Formula	Space group	Functional	Result
Sc$_{6}$TeSe$_{3}$	P2$_{1}$/m, no. 11	r²SCAN	μ$_{0M}$ 0.041 T; spin polarization ratio at the Fermi level 17 %
Eu$_{2}$(HPO$_{3}$)$_{3}$	P-1, no. 2	r²SCAN	μ$_{0M}$ 0.62 T
Y$_{4}$Ir$_{3}$Cu	P4/mmm, no. 123	r²SCAN	μ$_{0M}$ 0.027 T; spin polarization ratio at the Fermi level -6 %
Mo$_{2}$Ni$_{3}$Si	Amm2, no. 38	r²SCAN	μ$_{0M}$ 0.10 T; spin polarization ratio at the Fermi level 20 %